{"formula": "DyIr3B2", "sg": "P6/mmm", "case": "electrons", "xc": "r2SCAN with spin–orbit coupling", "remark": "The undoped crystal's own electrons and holes change the coefficient by 10 μV/K or more up to 10²¹ per cm³ at 300 K, up to 10²¹ at 600 K and up to 10²¹ at 900 K, and the second set's often at heavier doping and lower temperature too. Those values hang on the overlap, and on giving electrons and holes the same relaxation time. r2SCAN can close a real gap. In the DFT code and without spin-orbit coupling, HSE06 gives these bands no gap", "S at carrier concentration 1e+18 cm⁻³ and T = 600 K [uV/K]": -21, "S at carrier concentration 1e+19 cm⁻³ and T = 600 K [uV/K]": -21, "S at carrier concentration 1e+20 cm⁻³ and T = 600 K [uV/K]": -21, "S at carrier concentration 1e+21 cm⁻³ and T = 600 K [uV/K]": -21}
{"formula": "FeAs₄", "sg": "C2/m", "case": "p-type transport", "xc": "HSE06 with spin–orbit coupling", "S at carrier concentration 1e+18 cm⁻³ and T = 600 K [uV/K]": 495, "S at carrier concentration 1e+19 cm⁻³ and T = 600 K [uV/K]": 303, "S at carrier concentration 1e+20 cm⁻³ and T = 600 K [uV/K]": 134, "S at carrier concentration 1e+21 cm⁻³ and T = 600 K [uV/K]": 40}
{"formula": "C₂₆H₃₂N₄O₈Zn", "sg": "P-1", "case": "p-type transport", "xc": "HSE06 with spin–orbit coupling", "remark": "The holes are so heavy that they may hop rather than move in bands, which the calculation assumes", "S at carrier concentration 1e+18 cm⁻³ and T = 600 K [uV/K]": 698, "S at carrier concentration 1e+19 cm⁻³ and T = 600 K [uV/K]": 499, "S at carrier concentration 1e+20 cm⁻³ and T = 600 K [uV/K]": 298, "S at carrier concentration 1e+21 cm⁻³ and T = 600 K [uV/K]": 71}
{"formula": "RhSnTe", "sg": "P21/c", "case": "electrons", "xc": "r2SCAN with spin–orbit coupling", "remark": "The undoped crystal's own electrons and holes change the coefficient by 10 μV/K or more up to 10¹⁸ per cm³ at 300 K, up to 10¹⁹ at 600 K and up to 10²⁰ at 900 K, and the second set's often at heavier doping and lower temperature too. Those values, of which some even have their sign reversed, hang on the gap, and on giving electrons and holes the same relaxation time. r2SCAN usually makes a gap too narrow. HSE06 gives these bands a gap of 0.49 eV", "S at carrier concentration 1e+18 cm⁻³ and T = 600 K [uV/K]": -9, "S at carrier concentration 1e+19 cm⁻³ and T = 600 K [uV/K]": -254, "S at carrier concentration 1e+20 cm⁻³ and T = 600 K [uV/K]": -231, "S at carrier concentration 1e+21 cm⁻³ and T = 600 K [uV/K]": -108}